First-principles data

orthorhombic Ag1 Cs3 Ge4 (Pmmn) by DFT (PBEsol) -> enthalpy of formation -0.2 eV/atom
HoPt2 (Fd-3m) by HSEsol -> enthalpy of formation -1.2 eV/atom
InGa7Se7S (P3m1) by PBEsol+D3(BJ) (remark: doubtful: it includes the strain energy of another functional's geometry) -> enthalpy of formation -0.5 eV/atom
monoclinic S1 Se3 Ta1 W1 (Pm) by r2SCAN+D3(BJ) -> enthalpy of formation -0.8 eV/atom
C16H16N4O3 (P-1) by r2SCAN+rVV10 -> enthalpy of formation -0.1 eV/atom
trigonal ordered Sn0.75Ge0.25Se2 (P-3m1) by r2SCAN+D3(BJ) -> enthalpy of formation -0.4 eV/atom
alpha-B2O3 (P3121), P31 before optimization by DFT (PBEsol) -> enthalpy of formation -2.4 eV/atom [lab value: formation enthalpy = -1273.5 kJ/mol (hexagonal, 298 K)]
rock-salt BaSe (Fm-3m) by r2SCAN+rVV10 -> enthalpy of formation -2.4 eV/atom [lab value: formation enthalpy = -89 kcal/mol (298.15 K)]
orthorhombic Al5 As6 In1 (C222) by optPBE-vdW -> enthalpy of formation -0.5 eV/atom
trigonal S1 Se5 Sn1 Ti2 (P3m1) by r2SCAN+rVV10 -> enthalpy of formation -1.0 eV/atom
Hf3Fe4Al (P4/mmm) by DFT (r2SCAN) -> enthalpy of formation -0.1 eV/atom
tetragonal Nb1 Pd12 Sb2 Zr1 (I4/mmm) by PET-OMat-S (machine-learned potential) -> enthalpy of formation -0.5 eV/atom
orthorhombic Au1 Zn2 Zr1 (Cmcm) by DFT (r2SCAN) -> enthalpy of formation -0.4 eV/atom
monoclinic Ce1 Cs3 Se6 Sr2 (C2/m) by r2SCAN+rVV10 -> enthalpy of formation -1.8 eV/atom
Ti5Si (R32) by DFT (r2SCAN) -> enthalpy of formation -0.3 eV/atom
Cs2TlRuF6 (Fm-3m) by DFT (r2SCAN) -> enthalpy of formation -2.4 eV/atom
cubic Cs1 Rb1 S1 Zn1 (F-43m) by WC -> enthalpy of formation -0.5 eV/atom
spinel CdIn2O4 (Fd-3m) by TPSS (remark: doubtful: it includes the strain energy of another functional's geometry) -> enthalpy of formation -1.5 eV/atom
triclinic O10 Sr1 V4 (P-1) by r2SCAN+U -> enthalpy of formation -2.6 eV/atom
rhombohedral Cd2 O8 Pt3 (R-3m) by DFT (r2SCAN) -> enthalpy of formation -0.9 eV/atom
monoclinic C3 N6 Sc2 (C2/m) by DFT (LDA) (remark: doubtful: it includes the strain energy of another functional's geometry) -> enthalpy of formation -1.0 eV/atom
tetragonal Au2 Ta1 (I4/mmm) by DFT (r2SCAN) -> enthalpy of formation -0.1 eV/atom
rhombohedral Ir1 Mg3 O6 (R-3) by DFT (r2SCAN) -> enthalpy of formation -2.1 eV/atom
orthorhombic ordered Mg1.5Zn1.5In4 (Immm) by DFT (r2SCAN) -> enthalpy of formation 0.0 eV/atom
fluorite-type BaF2 by PBE+D3 -> enthalpy of formation -4.0 eV/atom [lab value: formation enthalpy = -4.177 eV/atom (fluorite)]
orthorhombic Mn23 O48 Sb1 (Cmmm) by r2SCAN+U -> enthalpy of formation -1.8 eV/atom
orthorhombic Al4 Cu4 S1 Se7 (Imm2) by PET-MAD-S 1.6 (machine-learned potential) -> enthalpy of formation -0.8 eV/atom
tetragonal Cl6 Mo1 Tl2 (I4/mmm) by r2SCAN+U+rVV10 -> enthalpy of formation -1.2 eV/atom
CuPt2CoAl4 (Cmmm) by DFT (r2SCAN) -> enthalpy of formation -0.7 eV/atom
tetragonal Mn1 Mo2 Ru2 Ta1 (I4/mmm) by DFT (r2SCAN) -> enthalpy of formation 0.1 eV/atom
cubic Lu2 O12 Si3 Sr3 (Ia-3d) by r2SCAN+rVV10 -> enthalpy of formation -3.5 eV/atom
orthorhombic Ag1 Pu1 S3 Sr1 (Cmcm) by DFT (r2SCAN) -> enthalpy of formation -1.7 eV/atom